Computed values

## InCuBa₂S₄ [P2₁/c, No. 14]
DFT-r2SCAN results
volume of the conventional unit cell: 828.2 Å³
number of formula units Z: 4

## TiTa₂HfSi₄ [Pmmm, No. 47]
PET-OMat-S (machine-learned potential) results
volume of the conventional unit cell (8 atoms): 128.2 Å³
volume per atom: 16.02 Å³

## V₂BeSiO₈ [P4̄, No. 81]
DFT-r2SCAN results
volume of the conventional unit cell: 206.9 Å³
number of atoms in the cell: 12
volume per atom: 17.24 Å³

## Co₃FeS₈ [R3̄, No. 148]
DFT-PBEsol results
volume of the conventional unit cell (hexagonal axes, 36 atoms): 467.2 Å³

## AuIrMn₆ [P6̄m2, No. 187]
DFT-PBE results
volume of the conventional unit cell: 96.98 Å³
number of atoms in the cell: 8
volume per atom: 12.12 Å³

## wurtzite cadmium selenide [P6₃mc, No. 186]
rev-vdW-DF2 results
volume of the conventional unit cell (4 atoms): 119.2 Å³

## Au₂BaSiSe₄ [I222, No. 23]
PET-OMAD-S (machine-learned potential) results
volume of the conventional unit cell (Z = 2): 421.7 Å³

## LiPaCSe [R-3m]
DFT-r2SCAN results
volume of the conventional unit cell (hexagonal axes): 433.4 Å³
number of formula units Z: 6